Computed values

At the r2SCAN+U level, Sr2VWO6 (strontium vanadium tungsten oxide) (No. 12) shows a largest sphere-integrated spin magnetic moment of 1.49 Bohr magnetons and an energy change from the most favourable altermagnetic order to the most favourable competing order of -14 meV per magnetic atom.
At the r2SCAN+rVV10 level, BaGdCuTe3 (barium gadolinium copper telluride) (No. 63) shows a largest sphere-integrated spin magnetic moment of 7.01 Bohr magnetons, an average spin splitting in the highest 1 eV of occupied states of 0.008 eV, a mean spin splitting ⟨ΔEs⟩ of the empty bands (lowest 1 eV) of 0.003 eV and an energy change from the most favourable altermagnetic order to the most favourable competing order of 0.1 meV per magnetic atom.
According to r2SCAN+rVV10, Ba2ZnCoO2Te2 (P3m1) has a largest sphere-integrated spin magnetic moment of 2.13 Bohr magnetons.
According to r2SCAN+U+rVV10, RaFe2Cl8 (radium iron chloride) (No. 2) has a largest sphere-integrated spin magnetic moment of 3.90 Bohr magnetons.
At the r2SCAN level, ZrCrGe (zirconium chromium germanide) (No. 62) shows a largest sphere-integrated spin magnetic moment of 2.97 Bohr magnetons and an energy change from the most favourable altermagnetic order to the most favourable competing order of -191 meV per magnetic atom.
At the r2SCAN level, intermetallic Sr3IrAu (No. 12) shows a largest sphere-integrated spin magnetic moment of 0.26 Bohr magnetons.
According to r2SCAN, Ba6ZnRu2O12 (C2/m) has a largest sphere-integrated spin magnetic moment of 1.44 Bohr magnetons.
At the r2SCAN+U level, V3O2F5 (No. 71) shows a largest sphere-integrated spin magnetic moment of 1.55 Bohr magnetons and an energy change from the most favourable altermagnetic order to the most favourable competing order of -9.2 meV per magnetic atom.
According to r2SCAN, Y4CoZn3 (P4/mmm) has a largest sphere-integrated spin magnetic moment of 1.55 Bohr magnetons.
According to r2SCAN+rVV10, Tl2PuSe3 (thallium plutonium selenide) (No. 12) has a largest sphere-integrated spin magnetic moment of 4.29 Bohr magnetons.
At the r2SCAN+U level, Na4FeO3 (sodium iron oxide) (No. 14) shows a largest sphere-integrated spin magnetic moment of 3.26 Bohr magnetons and an energy change from the most favourable altermagnetic order to the most favourable competing order of -0.3 meV per magnetic atom.
According to r2SCAN, RbEu2F8 (rubidium europium fluoride) (No. 12) has a largest sphere-integrated spin magnetic moment of 5.64 Bohr magnetons.